YbFe(OH)2Cl2 [Cm, #8] by r2SCAN+U+rVV10 => unit cell volume 228.2 Å³, number of formula units Z 2